With DFT-r2SCAN, we obtain for Ti4MoGe3 in I4/mcm a heat of formation of -0.7 eV atom⁻¹.